Computed values

| crystal | symmetry | theory | result |
|---|---|---|---|
| Ni | Pm-3n, #223 | EAM (force field) | cell volume V (8 atoms) 90.55 Å³; volume per atom 11.32 Å³ |
| IrRh5Si4 | C2/m | MACE-MPA-0 (machine-learned potential) | cell volume V (20 atoms) 283.6 Å³; volume per atom 14.18 Å³ |